First-principles data

Mg5VO6 [R-3m] | r²SCAN | cell volume (hexagonal axes, 36 atoms) 339.1 Å³ | volume per atom 9.420 Å³
V3CrC4 [P4/mmm] | MACE-MPA-0 (machine-learned potential) | cell volume 70.19 Å³ | number of atoms in the cell 8